Simulation summary

We ran DFT (r2SCAN) on TlGd7Mo12O48 [No. 8] (remark: the magnetic order is undecided) and found that its highest magnetic moment on any atom is 6.86 μB, its magnetization is 0.07 T and its energetic preference for ferromagnetism over the lowest-lying alternative ordering is 0.0 meV per magnetic atom.

When UTiNi2H6 [No. 38] is calculated with DFT (r2SCAN) (remark: the magnetic order is undecided), the highest magnetic moment on any atom is 1.65 μB, the magnetization is 0.00 T, the spin polarization ratio at the Fermi energy (absolute value) is 0.00 % and the energetic preference for ferromagnetism over the lowest-lying alternative ordering is -2 meV per magnetic atom.

We ran DFT (r2SCAN) on MgTiIn2 [No. 123] and found that its highest magnetic moment on any atom is 1.23 μB, its magnetization is 0.00 T, its spin polarization ratio at the Fermi energy (absolute value) is 0.00 % and its energetic preference for ferromagnetism over the lowest-lying alternative ordering is -55 meV per magnetic atom.

When Zn2Al4Cr3Te12 [No. 12] is calculated with r2SCAN+rVV10 (remark: the magnetic order is undecided), the highest magnetic moment on any atom is 3.41 μB, the magnetization is 0.19 T, the spin polarization ratio at the Fermi energy (absolute value) is 100 % and the energetic preference for ferromagnetism over the lowest-lying alternative ordering is 2 meV per magnetic atom.

When MnCrHfO7 [R-3] is calculated with r2SCAN+U+rVV10 (remark: the magnetic order is undecided), the highest magnetic moment on any atom is 2.61 μB, the magnetization is 0.28 T and the energetic preference for ferromagnetism over the lowest-lying alternative ordering is 0.0 meV per magnetic atom.

When SrNi2O4 [No. 11] is calculated with r2SCAN+U, the highest magnetic moment on any atom is 0.96 μB, the magnetization is 0.00 T and the energetic preference for ferromagnetism over the lowest-lying alternative ordering is -71 meV per magnetic atom.

When iron germanium sulfide [No. 82] is calculated with DFT (r2SCAN), the highest magnetic moment on any atom is 3.16 μB, the magnetization is 0.00 T and the energetic preference for ferromagnetism over the lowest-lying alternative ordering is -188 meV per magnetic atom. In the lab, Fe2GeS4 (phase not stated) shows an ordered moment of 3.6 μB (for Fe, 4.2 K, Fe II site).

We ran DFT (r2SCAN) on Cu2IrO5 [C2/c] and found that its highest magnetic moment on any atom is 0.67 μB, its magnetization is 0.00 T, its spin polarization ratio at the Fermi energy (absolute value) is 0.00 % and its energetic preference for ferromagnetism over the lowest-lying alternative ordering is -36 meV per magnetic atom.

We ran DFT (r2SCAN) on Y2Re2O7 [No. 227] and found that its highest magnetic moment on any atom is 1.42 μB, its magnetization is 0.00 T and its energetic preference for ferromagnetism over the lowest-lying alternative ordering is -78 meV per magnetic atom.

When Tl23Cu8MoBr48 [P1] is calculated with r2SCAN+U+rVV10 (remark: the magnetic order is undecided), the highest magnetic moment on any atom is 2.29 μB, the magnetization is 0.01 T and the energetic preference for ferromagnetism over the lowest-lying alternative ordering is 0.0 meV per magnetic atom.

When Na10Cu5Ti4SnO20 [C2/m] is calculated with r2SCAN+U (remark: the magnetic order is undecided), the highest magnetic moment on any atom is 0.69 μB, the magnetization is 0.14 T and the energetic preference for ferromagnetism over the lowest-lying alternative ordering is 0.0 meV per magnetic atom.

We ran r2SCAN+U on LaMnF6 [No. 129] and found that its highest magnetic moment on any atom is 3.21 μB, its magnetization is 0.00 T and its energetic preference for ferromagnetism over the lowest-lying alternative ordering is -1 meV per magnetic atom.

We ran DFT (r2SCAN) on iridium oxide [No. 205] and found that its highest magnetic moment on any atom is 0.28 μB, its magnetization is 0.25 T, its spin polarization ratio at the Fermi energy (absolute value) is 22 % and its energetic preference for ferromagnetism over the lowest-lying alternative ordering is 12 meV per magnetic atom.

When layered LiVO2 [No. 166] is calculated with r2SCAN+U (remark: the magnetic order is undecided), the highest magnetic moment on any atom is 1.48 μB and the magnetization is 0.00 T.

When V2Ni3Si [No. 194] is calculated with DFT (r2SCAN), the highest magnetic moment on any atom is 1.28 μB, the magnetization is 0.64 T, the spin polarization ratio at the Fermi energy (absolute value) is 2 % and the energetic preference for ferromagnetism over the lowest-lying alternative ordering is 10 meV per magnetic atom.

We ran r2SCAN+U on CuMg2O3 [No. 71] and found that its highest magnetic moment on any atom is 0.68 μB, its magnetization is 0.00 T and its energetic preference for ferromagnetism over the lowest-lying alternative ordering is -113 meV per magnetic atom.

We ran DFT (r2SCAN) on Mg2Ni3Pt [No. 63] (remark: the magnetic order is undecided) and found that its highest magnetic moment on any atom is 0.67 μB, its magnetization is 0.23 T, its spin polarization ratio at the Fermi energy (absolute value) is 48 % and its energetic preference for ferromagnetism over the lowest-lying alternative ordering is 2 meV per magnetic atom.

We ran DFT (r2SCAN) on MnIrCl6 [No. 5] (remark: the magnetic order is undecided) and found that its highest magnetic moment on any atom is 3.92 μB, its magnetization is 0.24 T and its energetic preference for ferromagnetism over the lowest-lying alternative ordering is 1 meV per magnetic atom.

When Fe4RhAl2 [R-3m] is calculated with DFT (r2SCAN), the highest magnetic moment on any atom is 2.76 μB, the magnetization is 0.00 T, the spin polarization ratio at the Fermi energy (absolute value) is 0.00 % and the energetic preference for ferromagnetism over the lowest-lying alternative ordering is -12 meV per magnetic atom.

When MnCuZnP2 [P42/nmc] is calculated with r2SCAN+rVV10, the highest magnetic moment on any atom is 3.51 μB, the magnetization is 0.00 T, the spin polarization ratio at the Fermi energy (absolute value) is 0.00 % and the energetic preference for ferromagnetism over the lowest-lying alternative ordering is -27 meV per magnetic atom.

When Sr7Mg16MnP16 [No. 8] is calculated with r2SCANh (remark: the magnetic order is undecided), the highest magnetic moment on any atom is 4.51 μB, the magnetization is 0.00 T and the energetic preference for ferromagnetism over the lowest-lying alternative ordering is 0.0 meV per magnetic atom.

When La2NbAg [No. 129] is calculated with DFT (r2SCAN) (remark: the magnetic order is undecided), the highest magnetic moment on any atom is 0.33 μB, the magnetization is 0.06 T, the spin polarization ratio at the Fermi energy (absolute value) is 3 % and the energetic preference for ferromagnetism over the lowest-lying alternative ordering is 0.0 meV per magnetic atom.

We ran DFT (r2SCAN) on Ti7Mn8Ga [No. 160] and found that its highest magnetic moment on any atom is 3.67 μB, its magnetization is 0.36 T and its spin polarization ratio at the Fermi energy (absolute value) is 43 %.

When NaWSi2 [No. 63] is calculated with DFT (r2SCAN) (remark: the magnetic order is undecided), the highest magnetic moment on any atom is 0.17 μB, the magnetization is 0.01 T, the spin polarization ratio at the Fermi energy (absolute value) is 13 % and the energetic preference for ferromagnetism over the lowest-lying alternative ordering is 3 meV per magnetic atom.

When Ti2FeRu2Rh3B2 [No. 55] is calculated with DFT (r2SCAN) (remark: the magnetic order is undecided), the highest magnetic moment on any atom is 3.39 μB, the magnetization is 0.42 T, the spin polarization ratio at the Fermi energy (absolute value) is 33 % and the energetic preference for ferromagnetism over the lowest-lying alternative ordering is 3 meV per magnetic atom. As measured, Ti2FeRu2Rh3B2 (P4/mbm) has a saturation moment per atom of 0.22 μB (5 K, at 7 T).

When Cd32SnTe31 [No. 215] is calculated with r2SCAN+rVV10, the highest magnetic moment on any atom is 0.33 μB and the magnetization is 0.01 T.

When vanadium(III) oxychloride [No. 59] is calculated with r2SCAN+rVV10, the highest magnetic moment on any atom is 1.48 μB, the magnetization is 0.00 T and the energetic preference for ferromagnetism over the lowest-lying alternative ordering is -19 meV per magnetic atom. When VOCl (Pmmn) is measured, the ordered moment is 1.48 μB (orthorhombic, for V, 4 K).

We ran DFT (r2SCAN) on ScTi2VRu8Ge3As [No. 123] and found that its highest magnetic moment on any atom is 1.06 μB, its magnetization is 0.00 T, its spin polarization ratio at the Fermi energy (absolute value) is 0.00 % and its energetic preference for ferromagnetism over the lowest-lying alternative ordering is -6 meV per magnetic atom.

When FeTi4S8 [No. 12] is calculated with DFT (r2SCAN), the highest magnetic moment on any atom is 3.16 μB, the magnetization is 0.12 T, the spin polarization ratio at the Fermi energy (absolute value) is 54 % and the energetic preference for ferromagnetism over the lowest-lying alternative ordering is 5.6 meV per magnetic atom.

When Tc2FeAl3 [No. 47] is calculated with revTPSS, the highest magnetic moment on any atom is 2.07 μB, the magnetization is 0.00 T, the spin polarization ratio at the Fermi energy (absolute value) is 0.00 % and the energetic preference for ferromagnetism over the lowest-lying alternative ordering is -59 meV per magnetic atom.

When GaZr2MoN5 [No. 119] is calculated with DFT (r2SCAN) (remark: the magnetic order is undecided), the highest magnetic moment on any atom is 0.28 μB, the magnetization is 0.06 T, the spin polarization ratio at the Fermi energy (absolute value) is 7 % and the energetic preference for ferromagnetism over the lowest-lying alternative ordering is 0.0 meV per magnetic atom.

When Co4Si3 [R-3] is calculated with DFT (r2SCAN), the highest magnetic moment on any atom is 1.63 μB, the magnetization is 0.63 T, the spin polarization ratio at the Fermi energy (absolute value) is 100 % and the energetic preference for ferromagnetism over the lowest-lying alternative ordering is 64 meV per magnetic atom.